Calculated properties

formula; symmetry; case; method; result
Zn2MgSe3; #36; temperature: 900, bands: hse06, carriers: electrons, doping: 19; r²SCAN's bands fitted to HSE06's (with spin-orbit coupling); E_g used (HSE06+SOC) 2.79 eV
Be2Si2As3P; #5; Li on the Be site (Li_Be), growth conditions giving the lowest defect formation energy; r²SCAN with HSE06 band edges; defect formation energy E^f for a mid-gap Fermi level 0.80 eV
Li2AgSb(100) covered by TiN(100); -; -; r²SCAN+rVV10; "minimum distance across the interface d_min 1.97 angstrom; interface dipole -0.298 eV"
Hf5CuSb3; P63/mcm; -; r2SCAN; "mass per unit volume 12.19 g/cm³; decomposition energy (negative if stable) -25 meV atom⁻¹; atomisation energy per atom 5.40 eV atom⁻¹; DOS at E_F 0.42 per eV per atom"